[PET-MAD, harmonic, at constant volume, on a structure that the potential relaxed and DFT didn't] Ir4B [#11]: constant-volume heat capacity C_V at 298 K (MLIP, harmonic approximation) = 109.5 J/(mol K)